HfTiCSi in Pmn2_1; PET-MAD-S 1.6 (machine-learned potential) (remark: doubtful: it relaxed to a cell whose proportions differ from the given one's by over 8%); cell volume V (8 atoms) 118.3 Å³
La4SnSb2 in I-42d; r²SCAN+rVV10; unit cell volume 916.4 Å³; number of atoms in the cell 28; volume per atom 32.73 Å³
cobalt monoxide in P1; r²SCAN+U; conventional cell volume (Z = 10) 193.8 Å³
Pb7SnS8 in Fm-3m; MACE-MPA-0 (machine-learned potential); cell volume V (Z = 4) 1727 Å³
CuAlGe2As4 in I-4; DFT-r2SCAN; unit cell volume 354.2 Å³; number of atoms in the cell 16; volume per atom 22.14 Å³
Pb2ZrTiO6 in P4mm; r²SCAN+rVV10; volume of the conventional unit cell (10 atoms) 135.7 Å³
ordered Zr5Cu2In0.5Ga0.5 in Cmmm; PET-MAD-S 1.6 (machine-learned potential) (remark: doubtful: it relaxed to a cell whose proportions differ from the given one's by over 8%); volume of the conventional unit cell 613.5 Å³; number of atoms in the cell 32
Zr18Co5Sn4 in Pm; DFT-r2SCAN; unit-cell volume (27 atoms) 556.5 Å³